Simulation summary

Crystal; Space group; Theory; Result
Ru3Ge; P21; r²SCAN; unit cell volume (80 atoms) 1113 Å³
ordered SnSe0.5Te0.5; R-3m; PET-OMat-S (machine-learned potential); "unit cell volume (hexagonal axes) 362.2 Å³; number of atoms in the cell 12"
perovskite CaOsO3; -; r²SCAN; unit cell volume (20 atoms) 229.8 Å³
Cd3BeS2Se2; Cmm2; GGA-PBEsol; "unit cell volume 370.4 Å³; number of formula units Z 2"